First-principles data

Within r²SCAN, Fe5Al in C2/m is found to have a magnetization of 2.01 T and a spin polarization at the Fermi level of -20 %. Sr2InWO6 in P21/c was studied in r²SCAN+U, where its magnetization equals 0.087 T. Within r²SCAN+U, K3MgPu2O9 in Cm is found to have a magnetization of 0.055 T. Within r²SCAN, orthorhombic GdBiF<sub>6</sub> in Amm2 is found to have a magnetization of 0.78 T.